| Formula | Symmetry | Theory | Result |
|---|---|---|---|
| tetragonal NiRh₄Ir₄ | I4/mmm | r2SCAN | elastic constant (C11) 571 GPa; elastic constant (C12) 154 GPa; elastic constant (C13) 218 GPa; elastic constant (C33) 478 GPa; elastic constant (C44) 214 GPa; elastic constant (C66) 131 GPa |
| triclinic Li₅Nb₆O₁₈ | P1 | r2SCAN | elastic constant (C45) 1.2 GPa; elastic constant (C46) 2.3 GPa; elastic constant (C56) -0.1 GPa |
| monoclinic Sc₃MgO | Cm | r2SCAN | elastic constant (C44) 39.7 GPa; elastic constant (C55) 36.1 GPa; elastic constant (C66) 57.4 GPa; elastic constant (C15) 28.3 GPa; elastic constant (C25) -17.8 GPa; elastic constant (C35) 7.0 GPa |
| Cr3N2 | I4/mmm | r2SCAN | elastic constant (C11) 438 GPa; elastic constant (C12) 106 GPa; elastic constant (C13) 48.3 GPa; elastic constant (C33) 412 GPa; elastic constant (C44) 103 GPa; elastic constant (C66) 192 GPa |